Computed values

According to HSE06 hybrid DFT, alpha-BaZr(PO$_{4}$)$_{2}$ [C2/m] has a theoretical minimum direct energy gap of 6.20 eV.